Task: estimate the HSEsol result for CuSe<sub>3</sub>Br (space group No. 53).
Answer: unit cell volume (20 atoms) 495.4 Å³ and volume per atom 24.77 Å³

Task: estimate the PBEsol result for Ni3PtS4 (space group Fmmm).
Answer: unit cell volume (32 atoms) 512.5 Å³ and volume per atom 16.02 Å³

Q: What does SevenNet-l3i5 (machine-learned potential) give for In<sub>3</sub>NP<sub>2</sub> (space group No. 71)?
A: The unit cell volume is 223.4 Å³ and the number of atoms in the cell is 12.

Task: estimate the r2SCAN result for Na2AgI2Cl (space group Immm).
Answer: unit cell volume 346.4 Å³, number of formula units Z 2 and volume per atom 28.87 Å³